Simulation summary

WMoSi4 (Cmmm, no. 65)
functional: DFT-LDA
conventional cell volume: 157.2 Å³
number of formula units Z: 2

EuCu (P63/mmc, no. 194)
functional: SevenNet-l3i5 (machine-learned potential)
unit cell volume: 226.7 Å³
number of formula units Z: 4

K2Te (Fm-3m, no. 225)
functional: HSE06 hybrid DFT
volume of the unit cell (12 atoms): 550.1 Å³

Li4Ni3V2Sb3O16 (Cm)
functional: r²SCAN+U
volume of the conventional unit cell: 602.0 Å³
number of formula units Z: 2

BaPtAs2 (Cm)
functional: r²SCAN+rVV10
unit cell volume (Z = 2): 207.0 Å³

Y3SbBi2 (P-3m1)
functional: DFT (PBEsol)
unit cell volume: 178.5 Å³
number of atoms in the cell: 6

Pb2Si4C5Ge (Cm, no. 8)
functional: DFT (PBEsol)
cell volume (Z = 2): 337.5 Å³
volume per atom: 14.06 Å³

La2NbO5 (P4mm, no. 99)
functional: r2SCAN meta-GGA
volume of the conventional unit cell: 144.9 Å³
number of atoms in the cell: 8
volume per atom: 18.11 Å³

TiIrGe (P-6m2, no. 187)
functional: r2SCAN meta-GGA
conventional cell volume (3 atoms): 44.90 Å³

AgRbK2Cl4 (P2/m, no. 10)
functional: HSE06 hybrid DFT
cell volume: 253.9 Å³
number of formula units Z: 1

Ti4CuN2 (R-3m, no. 166)
functional: r2SCAN meta-GGA
unit-cell volume (hexagonal axes): 260.6 Å³
number of atoms in the cell: 21

BaAgAs (P-6m2, no. 187)
functional: r2SCAN meta-GGA
unit cell volume (Z = 1): 83.94 Å³

Mn2NbB4 (Immm, no. 71)
functional: DFT (PBEsol)
unit-cell volume (14 atoms): 120.5 Å³

MnRhIr (I4mm)
functional: r2SCAN meta-GGA
unit-cell volume: 82.32 Å³
number of atoms in the cell: 6
volume per atom: 13.72 Å³

Lu4In2O9 (P-3c1, no. 165)
functional: HSE06 hybrid DFT
unit cell volume (30 atoms): 402.3 Å³

CoNi3Al4 (Pm, no. 6)
functional: DFT (PBE)
volume of the unit cell (8 atoms): 98.61 Å³

Fe3Sb4O6F6 (I-43m)
functional: PBE+U
cell volume V (Z = 2): 594.7 Å³

LaBi2O4Cl (P4/mmm)
functional: r²SCAN+rVV10
cell volume (Z = 1): 140.4 Å³

BaAl2HfO6 (P4/mmm, no. 123)
functional: CHGNet 0.3.0 (machine-learned potential)
unit cell volume: 106.8 Å³
number of formula units Z: 1
volume per atom: 10.68 Å³

YRhAl5 (P4/mmm)
functional: r2SCAN meta-GGA
unit cell volume: 125.8 Å³
number of formula units Z: 1

LiH2N (P-421m, no. 113)
functional: SevenNet-l3i5+D3(BJ) (machine-learned potential)
unit-cell volume: 56.89 Å³
number of formula units Z: 2
volume per atom: 7.111 Å³

Li2CdSnSe2Te2 (C2, no. 5)
functional: B3PW91
volume of the unit cell: 475.0 Å³
number of atoms in the cell: 16

Pb5Zn2Se2Te5 (R3m, no. 160)
functional: GFN1-xTB (tight binding)
cell volume (hexagonal axes, 42 atoms): 1153 Å³

Cd2HgSeTe2 (P3m1)
functional: r2SCAN meta-GGA
unit cell volume (6 atoms): 200.0 Å³

Gd2Pt5Si2 (P4/mmm)
functional: HSE06 hybrid DFT
cell volume V (Z = 1): 156.1 Å³

TiCoSi (Pnma, no. 62)
functional: HSEsol
conventional cell volume: 148.4 Å³
number of atoms in the cell: 12

Y6P2Te3S (C2/m, no. 12)
functional: r²SCAN+rVV10
unit cell volume: 609.1 Å³
number of formula units Z: 2
volume per atom: 25.38 Å³

CsPbI3 (I4/mcm, no. 140)
functional: DFT (PBEsol)
cell volume: 942.1 Å³
number of formula units Z: 4
volume per atom: 47.10 Å³

cubic CsPbCl3 (Pm-3m, no. 221)
functional: DFT (PBEsol)
conventional cell volume (5 atoms): 176.8 Å³
volume per atom: 35.37 Å³

ZnPt2In3 (R3m, no. 160)
functional: WC
unit cell volume (hexagonal axes, Z = 3): 372.7 Å³

ordered In0.25Ga0.75As0.75P0.25 (R3m, no. 160)
functional: GFN1-xTB (tight binding)
unit cell volume (hexagonal axes): 573.6 Å³
number of atoms in the cell: 24
volume per atom: 23.90 Å³

pyrochlore La2Hf2O7
functional: AM05
cell volume (Z = 8): 1224 Å³